At the r²SCAN+rVV10 level, GeIrTe4 in C2/m shows a monolayer work function of 5.22 eV, a layer thickness between outermost atomic planes of 3.24 Å, an interlayer d-spacing of the bulk of 5.55 Å and a shortest interlayer contact of 3.37 Å.